B3Mn2 (Cmcm), spin polarization neglected / PBEsol / density of states N(E) averaged over approximately EF ± 0.2 eV 1.115 states/eV per atom / ΔE vs. FM start 157.6 meV per Mn atom
AgMgNi2Sc4 (R-3m) / r2SCAN+rVV10 / density of states N(E) averaged over approximately EF ± 0.2 eV 0.758 states/eV per atom